Compound & Symmetry & Case & Method & Remark & net spin moment [Bohr magnetons per atom] \\
\hline
Sr3MgGeP4 & Pnna & - & DFT-r2SCAN & - & 0.0 \\
cubic SrVO$_{3}$ & Pm$\bar{3}$m, no. 221 & - & DFT-PBEsol & the magnetic order is undecided & 0.0 \\
La$_{2}$Cu$_{2}$O$_{5}$ & P4$_{2}$/m, no. 84 & - & r²SCAN+U & - & 0.0 \\
AgTeOF$_{5}$ & P$\bar{1}$, no. 2 & - & DFT-r2SCAN & - & 0.0 \\
Ca$_{4}$Mn$_{2}$O$_{7}$ & Cmce, no. 64 & - & r²SCAN+U & - & 0.0 \\
V$_{4}$Mn$_{5}$Fe & P4/mmm, no. 123 & - & DFT-r2SCAN & - & 0.7 \\
V4Cr3Ir & P4/mmm & - & DFT-r2SCAN & - & 0.1 \\
(010)-oriented CoPt$_{3}$Ni$_{2}$ surface & Cmmm, no. 65 & 5.7 Å thick film & WC & - & 0.8 \\
Y$_{5}$Ga$_{2}$Te & I4/mcm, no. 140 & - & DFT-r2SCAN & - & 0.4 \\
CuSbF$_{7}$ & Imma, no. 74 & - & DFT-r2SCAN & - & 0.0 \\
MgGaVO4 (magnesium gallium vanadium oxide) & P4_122 & - & r²SCAN+U & - & 0.0 \\
AgCu$_{2}$SbTe$_{4}$ & I$\bar{4}$2m, no. 121 & - & DFT-HSE06 & - & 0.0 \\
Ti4Pd4Au & I4/mmm & - & DFT-r2SCAN & - & 0.2 \\
Ni$_{3}$RhSe$_{4}$ & P$\bar{4}$3m, no. 215 & - & DFT-r2SCAN & - & 0.0 \\
manganese aluminum (MnAl) & Pm$\bar{3}$m, no. 221 & - & optB88-vdW+SOC & - & 1.0 \\
EuSr$_3$N$_2$I$_2$ & P3m1, no. 156 & - & r²SCAN+rVV10 & - & 0.9 \\